Within DFT (r2SCAN), the Ru$_{2}$P/ZnSe(001) metal-semiconductor junction is found to have an interfacial energy of 1.14 J m-2. the Sc$_{3}$Si$_{5}$/CdZnTe$_{2}$(001) metal-semiconductor junction was studied in DFT (r2SCAN), where its interfacial energy equals -0.139 J m-2. the Ag$_{3}$In/ZnO(0001) metal-semiconductor junction was studied in DFT (r2SCAN), where its interfacial energy equals 0.85 J m-2. the MgPd/AlN(0001) metal-semiconductor junction was studied in DFT (r2SCAN), where its interfacial energy equals 1.96 J m-2. Sc on CdSe(0001) was studied in DFT (r2SCAN), where its interfacial energy equals -2.23 J m-2. Within DFT (r2SCAN), Mg on Ga2AsP(110) is found to have an interfacial energy of -0.07 J m-2. CoGa on β-Ga2O3(001) was studied in DFT (r2SCAN), where its interfacial energy equals 0.97 J m-2. the Zr$_{3}$Ga$_{2}$/N-terminated diamond(100) metal-semiconductor junction was studied in DFT (r2SCAN), where its interfacial energy equals 1.45 J m-2.